Crystal; Space group; Method; Remark; Result
orthorhombic CrCuIn2S4; Amm2; DFT-HSE06; another spin order may be lower; total magnetic moment 4.94 μB/formula unit
SiTe; P-3m1; rev-vdW-DF2; -; total magnetic moment 0.00 μB per formula unit
tetragonal Cl4FK2Ti; P4/mmm; DFT (LDA); other calculations of this phase find no net moment; total spin moment per formula unit 1.00 μB
monoclinic Al4InN5; Cc; DFT-HSE06; -; total spin moment 0.00 μB per formula unit